Compound, Space group, Theory, Remark, Result
MnAl3, P42/mnm, PBEsol+DMFT, -, electronic specific heat coefficient 16.972 mJ/(mol K²)
amorphous Al93Si7 oxide, -, r2SCAN+rVV10, a learned potential made the glass, phonon contribution to the entropy at 300 K 1.54 k_B per atom; zero-point vibrational energy 92.6 meV per atom
PdPtIn intermetallic, C2/m, DFT-r2SCAN, -, E above hull 23 meV per atom; atomization energy per atom 4.58 eV atom⁻¹; Fermi-level density of states 0.29 per eV per atom; Sommerfeld constant without mass enhancement 2.07 mJ/(mol K²); crystallographic density D_x 13.88 g cm⁻³; energy of formation including the spin-orbit interaction -0.500 eV atom⁻¹
Co2CuAl intermetallic, Fm-3m, PBEsol+DMFT, -, electronic specific heat coefficient 23.432 mJ/(mol K²)